First-principles data

We ran PBEsol, quasi-harmonic to first order, at constant pressure, with the electrons' part, if any on orthorhombic NiMnGdB6 (No. 44) and found that its PBEsol specific heat at constant pressure at 300 K is 152.1 J/(mol K). We ran PBEsol, quasi-harmonic to first order, at constant pressure, with the electrons' part, if any on hexagonal Sn3BeZr5 (No. 193) and found that its PBEsol specific heat at constant pressure at 300 K is 215.1 J/(mol K).